Computed values

Calculations on CuPt-ordered GaInSb2 with LDA yield a unit cell volume (hexagonal axes, 12 atoms) of 368.9 Å³.

With PBEsol, we obtain for SiGeO4 in F-43m a cell volume of 453.6 Å³ and a number of formula units Z of 4.

With rev-vdW-DF2, we obtain for NOCl (nitrosyl chloride) in No. 14 a cell volume V (Z = 4) of 229.8 Å³.

With r2SCAN, we obtain for Hf5ZrO2 in C2 a cell volume of 274.5 Å³, a number of formula units Z of 2 and a volume per atom of 17.16 Å³.

Calculations on RhAuO2 in No. 194 with r²SCAN+D3(BJ) yield a cell volume V (8 atoms) of 100.6 Å³.

With r2SCAN, we obtain for NiPd2 in No. 2 a conventional cell volume of 82.90 Å³ and a number of formula units Z of 2.

With r2SCAN, we obtain for ZnCd3S3Te in No. 6 a unit cell volume of 207.7 Å³, a number of formula units Z of 1 and a volume per atom of 25.96 Å³.

With r²SCAN+D3(BJ), we obtain for CuGaSe2 (copper gallium diselenide) in No. 72 a conventional cell volume of 345.1 Å³, a number of formula units Z of 4 and a volume per atom of 21.57 Å³.

Calculations on Pd3Se in No. 63 with HISS yield a volume of the unit cell (Z = 4) of 263.5 Å³.

With r²SCANh, we obtain for Sr3WO6 (tristrontium tungstate) in No. 14 a unit-cell volume of 293.2 Å³ and a number of formula units Z of 2.

With r2SCAN, we obtain for Cu2IrSc3 in No. 164 a cell volume V of 201.7 Å³ and a number of formula units Z of 2.

Calculations on C1b NiMnSb with PBEsol yield a volume of the conventional unit cell of 196.9 Å³ and a number of atoms in the cell of 12.

With MACE-MPA-0+D3(BJ) (machine-learned potential), we obtain for Ga2SeS in No. 187 a volume of the unit cell (8 atoms) of 189.0 Å³ and a volume per atom of 23.63 Å³.

With r2SCAN, we obtain for GaFe2B2H in No. 65 a unit cell volume (12 atoms) of 98.28 Å³.

With r²SCAN+rVV10, we obtain for Hf5NiSb3 in P63/mcm a unit-cell volume of 355.1 Å³ and a number of formula units Z of 2.

Calculations on NbPS in No. 71 with PBEsol yield a volume of the unit cell of 189.1 Å³ and a number of atoms in the cell of 12.

With rVV10, we obtain for AgAuCl4 (silver tetrachloroaurate) in No. 15 a unit cell volume (24 atoms) of 587.2 Å³ and a volume per atom of 24.47 Å³.

With r²SCAN+U, we obtain for VNiO3 in No. 9 a unit cell volume (20 atoms) of 195.4 Å³.

Calculations on Au2Ni in No. 12 with EAM (force field) yield a unit cell volume of 180.6 Å³ and a number of atoms in the cell of 12.

With r²SCAN+rVV10, we obtain for IrAg2LiCl8 in No. 10 a conventional cell volume (Z = 1) of 264.5 Å³.

Calculations on KNbCl6 (potassium hexachloroniobate(V)) in No. 188 with r²SCAN+rVV10 yield a unit-cell volume (16 atoms) of 482.6 Å³ and a volume per atom of 30.16 Å³.

Calculations on In3Ag2Ba in No. 63 with r2SCAN yield a unit cell volume of 628.3 Å³, a number of formula units Z of 4 and a volume per atom of 26.18 Å³.

Calculations on ZnAg2GeS4 in No. 121 with r²SCANh yield a unit cell volume (Z = 2) of 342.9 Å³.

With HSE06, we obtain for Zn2Pt3Ta in No. 123 a conventional cell volume (6 atoms) of 89.55 Å³ and a volume per atom of 14.92 Å³.